At the DFT-PBE level, Al$_3$Ga$_2$ScN$_6$ (P3m1) shows a unit cell volume (12 atoms) of 139.8 Å³.
According to r²SCAN+U, Ni$_3$TeO$_8$ (P2) has a conventional cell volume (Z = 1) of 118.2 Å³ and a volume per atom of 9.850 Å³.
At the r²SCAN+U level, U8O19 (P63/mcm) shows a cell volume V of 820.3 Å³ and a number of formula units Z of 2.
At the r²SCAN+U level, Cr$_2$FeCuO$_7$ (P1) shows a cell volume (Z = 1) of 129.1 Å³.
According to DFT-PBE, RbLuOS (R3m) has a unit cell volume (hexagonal axes, Z = 3) of 253.7 Å³ and a volume per atom of 21.14 Å³.
According to DFT-r2SCAN, NaCaZn2Ge2 (P-3m1) has a volume of the conventional unit cell (Z = 1) of 123.1 Å³ and a volume per atom of 20.51 Å³.
At the DFT-r2SCAN level, HgKF$_3$ (R3m) shows a conventional cell volume (hexagonal axes) of 290.2 Å³ and a number of atoms in the cell of 15.
At the r²SCAN+rVV10 level, GaSiSb (Pm) shows a cell volume of 924.8 Å³, a number of atoms in the cell of 36 and a volume per atom of 25.69 Å³.
At the DFT-r2SCAN level, CaRhSn (Pnma) shows a volume of the unit cell of 261.1 Å³, a number of formula units Z of 4 and a volume per atom of 21.76 Å³.
At the DFT-PBEsol level, K2AuI3Br2 (P-1) shows a unit cell volume of 297.4 Å³ and a number of formula units Z of 1.
According to DFT-PBE, Zn$_4$Cd$_2$S$_3$TeSe$_2$ (Cm) has a volume of the conventional unit cell (Z = 2) of 590.7 Å³.
According to r²SCAN+rVV10, wolframite-type NbFeO$_4$ has a volume of the unit cell (Z = 2) of 130.6 Å³.
At the DFT-PBEsol level, Nb2HfSi6 (C222) shows a volume of the unit cell (18 atoms) of 266.6 Å³ and a volume per atom of 14.81 Å³.
At the DFT-r2SCAN level, ErPm$_3$Na$_4$S$_8$ (R-3m) shows a volume of the conventional unit cell (hexagonal axes) of 1132 Å³ and a number of formula units Z of 3.
At the DFT (LDA) level, GaAl2N3 (P63mc) shows a volume of the unit cell (12 atoms) of 126.6 Å³.
At the DFT-PBEsol level, IrLaSi$_3$ (I4mm) shows a volume of the unit cell of 177.8 Å³ and a number of atoms in the cell of 10.